Simulation summary

## Pd₂Au₅Zn₅ (No. 12)
r2SCAN results
unscreened free-carrier plasma energy ħω_p: 6.41 eV
minimum unscreened ħω_p over polarizations: 6.12 eV
plasmonic figure of merit −ε′/ε″ at 633 nm: 1.6
solar absorptance at zero transmittance: 25 %
light transmittance τ_v of a 10 nm layer: 40 %
spectral extent of optical hyperbolicity: 0.00 eV

## CoGaSe₃ (No. 36)
r²SCAN+rVV10 results
magnetic moment per atom: 0.00 μ_B/atom

## TlSn(SO₄)₂ (No. 148)
r²SCAN shifted to the HSE06 gap results
static index of refraction (electronic only): 1.85
high-frequency relative permittivity: 3.43
refractive index n (λ = 589 nm): 1.87
birefringence in the long-wavelength limit: 0.045
optical birefringence at 589 nm: 0.009
photon energy hν at the 1 per micron onset of direct absorption: 1.41 eV

## Cu2Te2O5Cl2 (P-4), (100) surface, ending in half a plane of O over Cl, from the bulk band edges
r2SCAN results
surface IP: 7.26 eV

## SrNi₂Ga₃ (No. 63)
r2SCAN results
strontium 4d density of states at the Fermi energy per eV per strontium atom: 0.46
nickel 3d density of states at the Fermi energy per eV per nickel atom: 0.59
gallium 4s density of states at the Fermi energy per eV per gallium atom: 0.029
gallium 4p density of states at the Fermi energy per eV per gallium atom: 0.36

## TaNi3Se4 (P-43m)
r2SCAN results
Ni magnetic moment: 0.80 Bohr magnetons
Se magnetic moment: 0.10 Bohr magnetons

## α-Na₂MgPb
r²SCAN with spin–orbit coupling results
remark: The undoped crystal's own electrons and holes change the coefficient by 10 μV/K or more up to 10²⁰ per cm³ at 300 K, up to 10²⁰ at 600 K and up to 10²⁰ at 900 K, and the second set's often at heavier doping and lower temperature too. Those values, of which some even have their sign reversed, hang on the overlap, and on giving electrons and holes the same relaxation time. r2SCAN can close a real gap. HSE06 gives these bands no gap
Seebeck coefficient at zero doping and 900 K with 1/τ(E) ∝ DOS(E): -3 μV/K

## LaYSc2Ge2O10 (C2)
PBEsol results
orientationally averaged electronic relative permittivity ε_r,∞: 4.188
static refractive index n(0) averaged over directions: 2.046

## La8Ir5Cu (I-4)
r2SCAN results
occupation n_5d per La atom: 2.1
DOS-weighted average of E − E_F over occupied La 5d states: -2.50 eV
occupation n_4f per La atom: 0.2
DOS-weighted average of E − E_F over occupied La 4f states: -2.13 eV
occupation n_5d per Ir atom: 8.1
DOS-weighted average of E − E_F over occupied Ir 5d states: -2.47 eV

## zinc-blende CdS (F-43m)
r²SCANh results
a-axis length: 5.870 angstrom
measured: a = 5.825 Å (zincblende, 298 K)

## ordered Sb₂Te₀.₇₅S₂.₂₅ (No. 6)
rVV10 results
formation enthalpy: -0.30 eV per atom

## 1T-PtSe2 (P-3m1)
r²SCAN+rVV10 results
remark: may be too low, without LO-TO splitting
frequency of the highest phonon mode: 234 cm⁻¹

## C₁₆H₁₄O₇ (No. 2)
r²SCAN+rVV10 results
effective mass of electrons: 27.00 m_0

## Rh₂Pt₆Cu (No. 12)
r2SCAN results
T_C: 234 K
T_MF: 316 K
Curie–Weiss temperature: 244 K
energy width of the spin-wave spectrum: 618 meV

## C₃₂H₂₀Cu₂Mo₄N₄O₁₇ (No. 2)
r²SCAN+rVV10 results
μ_0M_s: 0.028 T

## LaCu2O4 (C2/c)
r2SCAN results
slope of ω(P) for the highest-energy phonon: 4.5 cm-1/GPa
Grüneisen parameter of the highest-frequency mode: 1.11
lowest mode Grüneisen parameter γ_i, excluding modes below 50 cm-1: 0.07
bulk modulus of elasticity: 152 GPa